First-principles data

chalcopyrite NaPN2 (I-42d); r2SCAN; r2SCAN-BTE κl ∥ a at 300 K 18.18 W m⁻¹ K⁻¹; κ_lat,b (300 K, BTE, r2SCAN) 18.18 W m⁻¹ K⁻¹; r2SCAN BTE lattice thermal conductivity along c at 300 K 16.66 W m⁻¹ K⁻¹; phonon mean free path at which the normalized cumulative κL reaches 0.5 (BTE with r2SCAN, T = 300 K) 67.4 nm; isotropic average of the lattice thermal conductivity tensor at 300 K without isotopic disorder (phonon Boltzmann equation, r2SCAN meta-GGA) 17.68 W m⁻¹ K⁻¹; Γ_4ph/Γ_total of heat-carrying phonons at 300 K (r2SCAN, BTE) 8.3 %
rhombohedral Sr4HfO6 (R-3c); r2SCAN; r2SCAN-BTE κl ∥ a at 300 K 2.53 W m⁻¹ K⁻¹; κ_lat,b (300 K, BTE, r2SCAN) 2.53 W m⁻¹ K⁻¹; r2SCAN BTE lattice thermal conductivity along c at 300 K 3.76 W m⁻¹ K⁻¹; phonon mean free path at which the normalized cumulative κL reaches 0.5 (BTE with r2SCAN, T = 300 K) 20.2 nm; isotropic average of the lattice thermal conductivity tensor at 300 K without isotopic disorder (phonon Boltzmann equation, r2SCAN meta-GGA) 2.95 W m⁻¹ K⁻¹; Γ_4ph/Γ_total of heat-carrying phonons at 300 K (r2SCAN, BTE) 8.4 %
rhombohedral ZnAl4As4Se (R3m); r2SCAN; r2SCAN-BTE κl ∥ a at 300 K 27.74 W m⁻¹ K⁻¹; κ_lat,b (300 K, BTE, r2SCAN) 27.74 W m⁻¹ K⁻¹; r2SCAN BTE lattice thermal conductivity along c at 300 K 14.81 W m⁻¹ K⁻¹; phonon mean free path at which the normalized cumulative κL reaches 0.5 (BTE with r2SCAN, T = 300 K) 113.6 nm; isotropic average of the lattice thermal conductivity tensor at 300 K without isotopic disorder (phonon Boltzmann equation, r2SCAN meta-GGA) 23.88 W m⁻¹ K⁻¹; Γ_4ph/Γ_total of heat-carrying phonons at 300 K (r2SCAN, BTE) 12.1 %
SrTiTeO6 (P312); r2SCAN; r2SCAN-BTE κl ∥ a at 300 K 6.93 W m⁻¹ K⁻¹; κ_lat,b (300 K, BTE, r2SCAN) 6.93 W m⁻¹ K⁻¹; r2SCAN BTE lattice thermal conductivity along c at 300 K 4.05 W m⁻¹ K⁻¹; phonon mean free path at which the normalized cumulative κL reaches 0.5 (BTE with r2SCAN, T = 300 K) 27.4 nm; isotropic average of the lattice thermal conductivity tensor at 300 K without isotopic disorder (phonon Boltzmann equation, r2SCAN meta-GGA) 6.01 W m⁻¹ K⁻¹; Γ_4ph/Γ_total of heat-carrying phonons at 300 K (r2SCAN, BTE) 5.0 %
wadeite-type Rb2TiSi3O9; r2SCAN; r2SCAN-BTE κl ∥ a at 300 K 2.37 W m⁻¹ K⁻¹; κ_lat,b (300 K, BTE, r2SCAN) 2.37 W m⁻¹ K⁻¹; r2SCAN BTE lattice thermal conductivity along c at 300 K 3.33 W m⁻¹ K⁻¹; phonon mean free path at which the normalized cumulative κL reaches 0.5 (BTE with r2SCAN, T = 300 K) 14.3 nm; isotropic average of the lattice thermal conductivity tensor at 300 K without isotopic disorder (phonon Boltzmann equation, r2SCAN meta-GGA) 2.71 W m⁻¹ K⁻¹; Γ_4ph/Γ_total of heat-carrying phonons at 300 K (r2SCAN, BTE) 12.8 %
MgMoN2 (P63/mmc); r2SCAN; r2SCAN-BTE κl ∥ a at 300 K 67.24 W m⁻¹ K⁻¹; κ_lat,b (300 K, BTE, r2SCAN) 67.24 W m⁻¹ K⁻¹; r2SCAN BTE lattice thermal conductivity along c at 300 K 30.48 W m⁻¹ K⁻¹; phonon mean free path at which the normalized cumulative κL reaches 0.5 (BTE with r2SCAN, T = 300 K) 84.3 nm; isotropic average of the lattice thermal conductivity tensor at 300 K without isotopic disorder (phonon Boltzmann equation, r2SCAN meta-GGA) 67.13 W m⁻¹ K⁻¹; Γ_4ph/Γ_total of heat-carrying phonons at 300 K (r2SCAN, BTE) 1.7 %
rhombohedral Sr3ZnO4 (R-3c); r2SCAN; r2SCAN-BTE κl ∥ a at 300 K 2.85 W m⁻¹ K⁻¹; κ_lat,b (300 K, BTE, r2SCAN) 2.85 W m⁻¹ K⁻¹; r2SCAN BTE lattice thermal conductivity along c at 300 K 3.05 W m⁻¹ K⁻¹; phonon mean free path at which the normalized cumulative κL reaches 0.5 (BTE with r2SCAN, T = 300 K) 13.8 nm; isotropic average of the lattice thermal conductivity tensor at 300 K without isotopic disorder (phonon Boltzmann equation, r2SCAN meta-GGA) 2.93 W m⁻¹ K⁻¹; Γ_4ph/Γ_total of heat-carrying phonons at 300 K (r2SCAN, BTE) 7.0 %
orthorhombic Mn2SnS4 (Cmmm); r2SCAN (remark: without scattering by spins); r2SCAN-BTE κl ∥ a at 300 K 2.16 W m⁻¹ K⁻¹; κ_lat,b (300 K, BTE, r2SCAN) 2.19 W m⁻¹ K⁻¹; r2SCAN BTE lattice thermal conductivity along c at 300 K 3.80 W m⁻¹ K⁻¹; isotropic average of the lattice thermal conductivity tensor at 300 K without isotopic disorder (phonon Boltzmann equation, r2SCAN meta-GGA) 2.73 W m⁻¹ K⁻¹; maximum directional lattice thermal conductivity at 300 K from the Boltzmann transport equation with r2SCAN 3.80 W m⁻¹ K⁻¹
monoclinic Cs2Cd3Te4 (P2/c); r2SCAN+rVV10; r2SCAN-BTE κl ∥ a at 300 K 0.47 W m⁻¹ K⁻¹; κ_lat,b (300 K, BTE, r2SCAN) 0.50 W m⁻¹ K⁻¹; r2SCAN BTE lattice thermal conductivity along c at 300 K 0.60 W m⁻¹ K⁻¹; phonon mean free path at which the normalized cumulative κL reaches 0.5 (BTE with r2SCAN, T = 300 K) 12.4 nm; isotropic average of the lattice thermal conductivity tensor at 300 K without isotopic disorder (phonon Boltzmann equation, r2SCAN meta-GGA) 0.51 W m⁻¹ K⁻¹; Γ_4ph/Γ_total of heat-carrying phonons at 300 K (r2SCAN, BTE) 14.7 %
KAlSb4 (Pnma); r2SCAN; r2SCAN-BTE κl ∥ a at 300 K 0.66 W m⁻¹ K⁻¹; κ_lat,b (300 K, BTE, r2SCAN) 2.92 W m⁻¹ K⁻¹; r2SCAN BTE lattice thermal conductivity along c at 300 K 0.70 W m⁻¹ K⁻¹; phonon mean free path at which the normalized cumulative κL reaches 0.5 (BTE with r2SCAN, T = 300 K) 14.5 nm; isotropic average of the lattice thermal conductivity tensor at 300 K without isotopic disorder (phonon Boltzmann equation, r2SCAN meta-GGA) 1.44 W m⁻¹ K⁻¹; Γ_4ph/Γ_total of heat-carrying phonons at 300 K (r2SCAN, BTE) 14.7 %
tetragonal MgGa2SiN4 (I-42m); r2SCAN+rVV10; r2SCAN-BTE κl ∥ a at 300 K 92.05 W m⁻¹ K⁻¹; κ_lat,b (300 K, BTE, r2SCAN) 92.05 W m⁻¹ K⁻¹; r2SCAN BTE lattice thermal conductivity along c at 300 K 83.22 W m⁻¹ K⁻¹; phonon mean free path at which the normalized cumulative κL reaches 0.5 (BTE with r2SCAN, T = 300 K) 304.5 nm; isotropic average of the lattice thermal conductivity tensor at 300 K without isotopic disorder (phonon Boltzmann equation, r2SCAN meta-GGA) 95.44 W m⁻¹ K⁻¹; Γ_4ph/Γ_total of heat-carrying phonons at 300 K (r2SCAN, BTE) 2.0 %
V2SiO5 (I41/amd); r2SCAN (remark: without scattering by spins); r2SCAN-BTE κl ∥ a at 300 K 11.44 W m⁻¹ K⁻¹; κ_lat,b (300 K, BTE, r2SCAN) 11.44 W m⁻¹ K⁻¹; r2SCAN BTE lattice thermal conductivity along c at 300 K 5.28 W m⁻¹ K⁻¹; isotropic average of the lattice thermal conductivity tensor at 300 K without isotopic disorder (phonon Boltzmann equation, r2SCAN meta-GGA) 9.40 W m⁻¹ K⁻¹; maximum directional lattice thermal conductivity at 300 K from the Boltzmann transport equation with r2SCAN 11.44 W m⁻¹ K⁻¹